DFT results

1. Na₃YF₇ [Cm, #8]: r²SCAN mean net atomic charge of Na from Bader analysis 0.91 e, mean net atomic charge of Y from Bader analysis 2.37 e, mean net atomic charge of F from Bader analysis -0.73 e
2. La₆Pt₂N [P2₁/c, #14]: r²SCAN Vzz(N) -0.73 ×10²¹ V/m², ηQ(N) 0.02, magnitude of the N quadrupole coupling constant 0.363 MHz, N NQR frequency ν_NQR (highest line) 0.274 MHz
3. SrAg₂GeF₈ (001) surface [P2/m, #10], half a layer of Ag termination above F, from the bulk band edges: r²SCAN valence band maximum below the vacuum level 5.2 eV
4. PbGe₂Br₆ [C2/m, #12]: r²SCAN (remark: without LO-TO splitting) highest-frequency Γ mode without LO–TO splitting 225 cm-1
5. Mg₃Co₂Ga₃ [Pnma, #62]: r²SCAN formation energy per atom -0.1 eV atom⁻¹
6. InGa₂UBr₈ [P2/m, #10]: HSE06 calculated electronic band gap 1.0 eV
7. C₆H₂₀CuN₁₀ [P-1, #2]: r2SCAN+rVV10 formation energy per atom -0.1 eV atom⁻¹
8. AsSF [P2₁/m, #11], arsenic antisite on the sulfur site: HSE06 E(0/+) - E_VBM 0.53 eV, donor ionization energy (0/+) 2.91 eV, acceptor ionization energy (−/0) 2.02 eV, E_CBM - E(−/0) 1.43 eV
9. Ag₂Zn₃Al₃ [R32, #155]: r²SCAN average volume per atom 16 Å3/atom
10. lanthanum fluoroselenide (LaSeF) [P6₃/mmc, #194]: r²SCAN formation energy per atom -3.3 eV atom⁻¹
11. P63mc MoN(11-20) on R-3m MgB9N(0001): r2SCAN+rVV10 with HSE06 band edges (remark: this method failed a lab check: a barrier's change between two metals on one substrate) φBn 1.38 eV, φBp 0.98 eV
12. Cs3H2Br [P-3m1]: r2SCAN+rVV10 average electron effective mass 0.53 m0
13. ThRuSi₃ [I4mm, #107]: r²SCAN energy below which phonons contribute half of the electrical resistivity at 77 K 16 meV
14. La₅Y₃Te₈ [R-3m, #166]: r2SCAN+rVV10 average volume per atom 32 Å3/atom
15. CuInAt₄ [I-4, #82]: HSE06 calculated electronic band gap 1.6 eV
16. cementite-type Pd₃Si: r²SCAN dimensionless electron–phonon coupling (EPC) strength λ 0.17, relative contribution of the three lowest phonon branches to λ 18 %, Tc 0.00 K, anisotropic superconducting transition temperature 0.00 K, Sommerfeld constant γ including the electron-phonon factor (1 + λ) 2.3 mJ/(K² mol of formula units), spin-summed density of states at the Fermi energy 0.21 per eV per atom
17. NbCrSi [P-62m, #189]: r²SCAN net spin moment 0.7 μB/atom
18. Ba₂CdZnO₂Se₂ [P3m1, #156]: r²SCAN Vzz(Cd) -9.72 ×10²¹ V/m², ηQ(Cd) 0.00, Vzz(Zn) -7.55 ×10²¹ V/m², ηQ(Zn) 0.00, magnitude of the Zn quadrupole coupling constant 22.3 MHz, Zn NQR frequency ν_NQR (highest line) 6.68 MHz
19. La₃Au₄Si₄ [Immm, #71]: r²SCAN average Bader volume per La atom 21.9 Å^3, average Bader volume per Au atom 24.7 Å^3, average Bader volume per Si atom 18.3 Å^3
20. TaCr2Co5 [Cmmm]: SevenNet-0 (machine-learned potential) shear modulus (VRH average) 55.51 GPa, Young's modulus (Voigt–Reuss–Hill average) 152.1 GPa, Hill-averaged Poisson ratio 0.370, longitudinal acoustic velocity (polycrystalline average) 5.112 km s⁻¹, speed of sound (shear waves, polycrystal) 2.323 km s⁻¹, θD from the mean sound velocity 343.5 K
21. BaPr2FeS5 [I4/mcm]: r²SCAN occupation n_5p per Ba atom 6.0, mean energy of the filled barium 5p states measured from the valence band edge -13.53 eV, occupation n_5d per Pr atom 1.9, occupation n_3d per Fe atom 6.4, mean energy of the filled iron 3d states measured from the valence band edge -3.70 eV, occupation n_3p per S atom 4.9
22. W3Se4STe [P1]: HSE06+D3 average volume per atom 21 Å3/atom
23. Rb₂CeSc₂S₆ [C2/m, #12]: r2SCAN+rVV10 shifted to the HSE06 gap calculated absorption onset energy minus bandgap 0.36 eV, photon energy hν at the 10 per micron onset of direct absorption 3.02 eV, 589 nm absorption coefficient due to k-conserving transitions 0.00 per μm, ideal solar conversion efficiency of a 0.5 micron thick PV cell without phonon-assisted absorption 6.7 %
24. HfSnO₄ [I4₁/amd, #141]: HSE06 unit-cell edge length a 6.765 Å, unit-cell edge length c 6.800 Å, theoretical density 7.710 g/cm3, mean nearest-neighbour (NN) spacing 1.955 Å